First-principles data

At the HSE06 hybrid DFT level, Al₇Sr₂Mg [No. 115] (remark: doubtful: it includes the strain energy of another functional's geometry) shows an energy of formation of -0.24 eV per atom.
At the MACE-MPA-0 (machine-learned potential) level, Cs2Cu2ZrTe4 [C222] shows an energy of formation of -0.71 eV per atom.
At the r²SCAN+U+rVV10 level, ThCoCl₆ [No. 163] shows an energy of formation of -1.88 eV per atom.
According to r2SCAN meta-GGA, Ag₂LuErO₄ [No. 164] has an energy of formation of -2.51 eV per atom.
At the r2SCAN meta-GGA level, V₃Ti₂Si₄ [No. 14] shows an energy of formation of -0.75 eV per atom.
According to DFT (PBEsol), Bi₂PrCd₃ [No. 164] has an energy of formation of -0.23 eV per atom.
At the DFT (PBEsol) level, Pt₈Nb₃Zr [No. 71] shows an energy of formation of -0.76 eV per atom.
According to DFT (PBEsol), Re₂S₂TeSe [No. 115] (2/2 superlattice) has an energy of formation of -0.47 eV per atom.
At the HSE06 hybrid DFT level, Cu₂Fe₃Pt₃ [No. 65] shows an energy of formation of -0.34 eV per atom.
At the r2SCAN meta-GGA level, Mo₂CH [No. 164] shows an energy of formation of 0.04 eV per atom.
At the r²SCAN+U level, V₂Cu₂BaO₈ [No. 2] shows an energy of formation of -2.13 eV per atom.
At the r2SCAN meta-GGA level, Nb₂O₃ (diniobium trioxide) [No. 15] shows an energy of formation of -2.55 eV per atom.
At the DFT (PBEsol) level, ordered GeSe₀.₈Te₀.₂ [No. 139] shows an energy of formation of -0.19 eV per atom.
At the rVV10 level, Mo₃NbS₇Se [No. 156] shows an energy of formation of -0.96 eV per atom.
At the r2SCAN meta-GGA level, Ni2CoPdTe6 [R3] shows an energy of formation of -0.17 eV per atom.
According to rSCAN, AgCsPo [No. 129] has an energy of formation of -0.58 eV per atom.
According to r²SCAN+D3(BJ), NbCsI₆ [No. 166] has an energy of formation of -1.06 eV per atom.
According to r²SCAN+U, Mo₂GaFeNi₂O₈ [No. 51] has an energy of formation of -1.75 eV per atom.
At the r2SCAN meta-GGA level, LaBa₂TeO₆ [No. 12] shows an energy of formation of -2.57 eV per atom.
According to r2SCAN meta-GGA, Zn₂RhMg [No. 139] has an energy of formation of -0.40 eV per atom.
According to DFT-LDA, K₂Cs₂H₃Br [No. 47] has an energy of formation of -0.65 eV per atom.
According to r2SCAN meta-GGA, GaAu₂Ba₂ [No. 12] has an energy of formation of -0.69 eV per atom.
According to r2SCAN meta-GGA, rock-salt scandium(III) nitride [No. 225] has an energy of formation of -2.18 eV per atom. As measured, ScN (Fm-3m) has a formation enthalpy of -313.8 kJ/mol (298.15 K).
At the r²SCAN+rVV10 level, C₁₁H₂₀N₂O₂ [No. 7] shows an energy of formation of -0.29 eV per atom.